Simulation summary

When Tl2CeNdS4 (P2/m) is calculated with r²SCAN+rVV10, the net magnetic moment excluding Nd 4f moments is 0.00 μB per formula unit.
We ran r2SCAN meta-GGA on BaCuIrO6 (C2) and found that its shortest Ir–O distance is 1.79 Å, its shortest Cu–O distance is 1.81 Å and its shortest Ba–O distance is 2.63 Å.
When TiV2Re3 (P4/mmm) is calculated with r2SCAN meta-GGA, the unscreened free-carrier plasma energy ħω_p is 5.96 eV, the minimum unscreened plasma energy over polarizations is 5.72 eV, the energy of the lowest-lying plasmon is 12.69 eV, the fraction of incident sunlight absorbed by an opaque specimen is 39 %, the visible light transmittance of a 10 nm film is 18 % and the spectral width of the hyperbolic regime is 0.00 eV.
We ran r²SCAN+rVV10 with HSE06 band edges on antisite As on the Te sublattice (AsTe) in ZnInAsTe (R3m) (Δμ at the growth limit of lowest defect ΔHf) and found that its formation energy for EF in the middle of the band gap is 0.10 eV.